## S1 Si3 Te4 Y8 in R-3m, no. 166
r2SCAN+rVV10 results
interband ε2 (3 eV): 7.5
interband ε2 (5 eV): 9.3